Simulation summary

Calculations on TiTaNi14 in P4/mmm with r²SCAN yield a net spin magnetisation including spin-orbit coupling of 5.45 μB per formula unit.
With r²SCAN, we obtain for tetragonal Y5Ni2Bi in No. 140 a per-atom electron population of the occupied Y(4d) states of 2.1, a normalized first moment of the occupied Y 4d projected density of states about EF of -1.67 eV, a per-atom electron population of the occupied Ni(3d) states of 8.8, a normalized first moment of the occupied Ni 3d projected density of states about EF of -1.89 eV, a per-atom electron population of the occupied Bi(6s) states of 1.6 and a normalized first moment of the occupied Bi 6s projected density of states about EF of -11.43 eV.
Calculations on rhombohedral Y2O3 in No. 167 (temp. 300 K) with r²SCAN yield a median mean free path of heat carriers of 91 nm, a median group velocity of heat-carrying phonons of 3.4 km/s and a median lifetime of heat-carrying phonons of 22 ps.
Calculations on ZrCoBi(110) covered by Ni3P(110) with r²SCAN+rVV10 yield a shortest interatomic distance across the interface of 2.23 angstrom and an interface dipole potential step ΔV of 1.08 eV.
Calculations on orthorhombic CsRhNp2S4 in No. 63 with r²SCAN yield an electronic density of states N(EF) with SO coupling of 0.40 per eV per atom.
With r²SCAN with HSE06 band edges, we obtain for substitutional Ga on the Ge site in trigonal Ge3N4 in No. 159 (crystallographic site 6c, frac. coords. [0.09, 0.83, 0.3]) (remark: further charges may be stable) a FWHM at 300 K of the luminescence from electron capture by a centre of charge 0 of 0.54 eV.
Calculations on CsTaCl6 in R-3 with PET-MAD-S 1.6 (machine-learned potential) yield an E_f of -1.84 eV per atom. Measurements on CsTaCl6 (phase not stated) find a formation enthalpy of -1410 kJ/mol (single crystal, 298 K).
With r²SCAN+rVV10, we obtain for Y5BTe4 in I4 an E_f of -1.38 eV per atom.
With r²SCAN, we obtain for the (0001) facet of hexagonal Zr2InN in No. 194 (In termination above Zr) a workfunction of 4.02 eV.
Calculations on orthorhombic Zn4MnSe4S in No. 44 with r²SCAN yield an E_hull of 13 meV/atom, a cohesive energy of 3.11 eV per atom and a density ρ of 4.90 g/cc.
With r²SCAN+rVV10, we obtain for orthorhombic Ba5Sb2AsO in No. 36 a hole effective mass along the c axis of 0.53 m_e, an a-axis hole mass mh,a of 3.1 m_e and a mh* (∥ b) of 7.0 m_e.
Calculations on the RhTe2–monolayer WS2 interface with r²SCAN+rVV10 with HSE06 band edges (remark: this method failed a lab check: a barrier's change between two contacts, against spectra) yield a barrier height ΦBn of 1.07 eV and a barrier height ΦBp of 0.997 eV.